DFT-r2SCAN predicts that Hf5Pd [P4/mmm] has a lowest Γ-point phonon frequency excluding acoustic modes (imaginary reported as negative) of 52.86 1/cm.
DFT-r2SCAN predicts that Ba2ZnSeO6 [Fm-3m] (+2.4% (001) biaxial strain, out-of-plane dimension fixed) has a lowest Γ-point phonon frequency excluding acoustic modes (imaginary reported as negative) of 54.17 1/cm.
vdW-DF2 gives HfIrAl [F-43m] a lowest Γ-point phonon frequency excluding acoustic modes (imaginary reported as negative) of 121.5 1/cm.
DFT-r2SCAN predicts that Sr4SbCl5 [Immm] has a lowest Γ-point phonon frequency excluding acoustic modes (imaginary reported as negative) of 47.89 1/cm, an orientationally averaged electronic relative permittivity εr,∞ of 3.623 and a directionally averaged long-wavelength refractive index of 1.903.
DFT-PBEsol predicts that Mg3Zn5O8 [P3m1] has a lowest Γ-point phonon frequency excluding acoustic modes (imaginary reported as negative) of 44.57 1/cm, an orientation-averaged phonon thermal conductivity at 300 K of 28.28 W m⁻¹ K⁻¹, a 300 K lattice thermal conductivity (LTC) transverse to the c axis of 34.24 W m⁻¹ K⁻¹, a c-axis lattice thermal conductivity at 300 K of 16.34 W m⁻¹ K⁻¹ and a mean phonon thermal conductivity κph at 300 K, excluding phonon-isotope scattering of 30.61 W m⁻¹ K⁻¹.
DFT-PBEsol gives CdAl2GeN4 [I-42m] a lowest Γ-point phonon frequency excluding acoustic modes (imaginary reported as negative) of 154.1 1/cm, an orientation-averaged phonon thermal conductivity at 300 K of 52.97 W m⁻¹ K⁻¹, a 300 K lattice thermal conductivity (LTC) transverse to the c axis of 56.23 W m⁻¹ K⁻¹ and a mean phonon thermal conductivity κph at 300 K, excluding phonon-isotope scattering of 57.47 W m⁻¹ K⁻¹.
MACE-MPA-0 (machine-learned potential) gives Al4SiGe3O14 [R-3m] a lowest Γ-point phonon frequency excluding acoustic modes (imaginary reported as negative) of -248.6 1/cm.
DFT-HSE06 predicts that Sn2Si2CGe3 [Amm2] (under uniaxial strain of -4.5% in the [001] direction) has a lowest Γ-point phonon frequency excluding acoustic modes (imaginary reported as negative) of 50.30 1/cm.
PET-OMAD-S (machine-learned potential) gives Au2InAg2Sb [P-4m2] a lowest Γ-point phonon frequency excluding acoustic modes (imaginary reported as negative) of 41.70 1/cm.
EAM (force field) predicts that D022 TaNi3 [I4/mmm] (+1.2% biaxial strain in the (100) plane) has a lowest Γ-point phonon frequency excluding acoustic modes (imaginary reported as negative) of 158.8 1/cm.
PET-MAD-S 1.6 (machine-learned potential) predicts that Sc6Zn5In [Cmmm] has a lowest Γ-point phonon frequency excluding acoustic modes (imaginary reported as negative) of 60.62 1/cm.
BLYP predicts that In2O3 (indium sesquioxide) [P6_3/mmc] (at p = 2 GPa) has a lowest Γ-point phonon frequency excluding acoustic modes (imaginary reported as negative) of 60.54 1/cm.
EAM (force field) gives Au3Cu5 [Cmmm] (at p = 3 GPa) a lowest Γ-point phonon frequency excluding acoustic modes (imaginary reported as negative) of 54.01 1/cm.
SevenNet-0 (machine-learned potential) predicts that NiWO4 [P2/c] (+2% biaxial strain in the (001) plane) (remark: not the ground state) has a lowest Γ-point phonon frequency excluding acoustic modes (imaginary reported as negative) of 89.04 1/cm.
DFT-r2SCAN gives zinc-blende ZnSe (+3% strain along [001], no Poisson relaxation) a lowest Γ-point phonon frequency excluding acoustic modes (imaginary reported as negative) of 193.3 1/cm, an orientationally averaged electronic relative permittivity εr,∞ of 6.457 and a directionally averaged long-wavelength refractive index of 2.541. In the lab, unstrained ZnSe (F-43m) shows a refractive index of 2.4 (infrared). In the lab, unstrained ZnSe (cubic, F-43m) shows an electronic permittivity of 5.9.
DFT-PBEsol gives Na3Zn [Fm-3m] a lowest Γ-point phonon frequency excluding acoustic modes (imaginary reported as negative) of 75.71 1/cm.